Computed values

According to r2SCAN + spin-orbit coupling, holes in the valence band of Li3AlMo2O6(AsO4)2 (P-1) has a Seebeck coefficient (1e+18 cm⁻³ doping, 900 K) of 859 uV/K, a Seebeck coefficient (1e+19 cm⁻³ doping, 900 K) of 661 uV/K, a Seebeck coefficient (1e+20 cm⁻³ doping, 900 K) of 463 uV/K and a Seebeck coefficient (1e+21 cm⁻³ doping, 900 K) of 267 uV/K.

According to r2SCAN + spin-orbit coupling, holes in the valence band of SbSe2 (C2/m) (remark: The undoped crystal's own electrons and holes change the coefficient by 10 μV/K or more up to 10¹⁹ per cm³ at 900 K, and the second set's often at heavier doping and lower temperature too. Those values hang on the gap, and on giving electrons and holes the same relaxation time. r2SCAN usually makes a gap too narrow. HSE06 gives these bands a gap of 1.14 eV) has a Seebeck coefficient (1e+18 cm⁻³ doping, 900 K) of 238 uV/K, a Seebeck coefficient (1e+19 cm⁻³ doping, 900 K) of 529 uV/K, a Seebeck coefficient (1e+20 cm⁻³ doping, 900 K) of 347 uV/K and a Seebeck coefficient (1e+21 cm⁻³ doping, 900 K) of 154 uV/K.

At the HSE06 + spin-orbit coupling level, negative charge carriers (e⁻) in LiNO3·3H2O (Cmcm) shows a Seebeck coefficient (1e+18 cm⁻³ doping, 900 K) of -756 uV/K, a Seebeck coefficient (1e+19 cm⁻³ doping, 900 K) of -558 uV/K, a Seebeck coefficient (1e+20 cm⁻³ doping, 900 K) of -360 uV/K and a Seebeck coefficient (1e+21 cm⁻³ doping, 900 K) of -165 uV/K.

At the HSE06 + spin-orbit coupling level, electrons in BaSb2F12 (P-1) shows a Seebeck coefficient (1e+18 cm⁻³ doping, 900 K) of -602 uV/K, a Seebeck coefficient (1e+19 cm⁻³ doping, 900 K) of -404 uV/K, a Seebeck coefficient (1e+20 cm⁻³ doping, 900 K) of -214 uV/K and a Seebeck coefficient (1e+21 cm⁻³ doping, 900 K) of -59 uV/K.